Computed values

| formula | symmetry | functional | remark | result |
|---|---|---|---|---|
| LiCo₂GaO₄ | I-42m | BLYP | not the ground state | unit cell volume (16 atoms) 193.1 Å³ |
| Re₈RuOs | C2 | r²SCAN | - | conventional cell volume (20 atoms) 290.0 Å³ |
| KSrAs | P-62m | r²SCAN | - | volume of the conventional unit cell (9 atoms) 290.4 Å³ |
| hexagonal close-packed ruthenium | - | GGA-PBEsol | - | unit-cell volume (2 atoms) 26.63 Å³ |
| CuAuF₄ | C2/m | r²SCAN+D3(BJ) | - | unit cell volume 160.0 Å³; number of formula units Z 2 |
| Sr₃Ca₃PbS₈ | R-3m | rev-vdW-DF2 | - | unit cell volume (hexagonal axes) 1203 Å³; number of atoms in the cell 45 |
| Cs₂LiLaI₆ | P-3m1 | r²SCAN+rVV10 | - | unit cell volume (Z = 1) 437.0 Å³ |
| LiInS₂ (lithium thioindate) | Pmn2₁ | PET-OMAD-S (machine-learned potential) | - | unit-cell volume (Z = 2) 180.1 Å³ |
| PbF₂ (lead fluoride) | P-62m | r²SCAN | - | volume of the unit cell 139.6 Å³; number of atoms in the cell 9; volume per atom 15.51 Å³ |
| RbYS2 | P63/mmc | PET-OMat-S (machine-learned potential) | - | volume of the conventional unit cell (Z = 2) 221.1 Å³ |
| Rb₃K₃Hg₃Te₂Se | Imm2 | PBEsol+D3(BJ) | - | volume of the conventional unit cell 750.3 Å³; number of atoms in the cell 24 |
| rock salt tin telluride | - | GGA-PBE | - | volume of the unit cell 262.6 Å³; number of formula units Z 4 |
| HfMo₈ | I4/mmm | HSE | - | volume of the conventional unit cell 286.9 Å³; number of formula units Z 2 |
| CdSnPAs | R3m | DFT-LDA | - | unit-cell volume (hexagonal axes, Z = 3) 314.4 Å³ |
| Al₃B₅N₈ | P3m1 | PBE+D3(BJ) | - | cell volume V 159.3 Å³; number of formula units Z 1 |
| CdZnTe₂ | P4/mmm | PET-OMat-S (machine-learned potential) | - | cell volume 106.8 Å³; number of formula units Z 1 |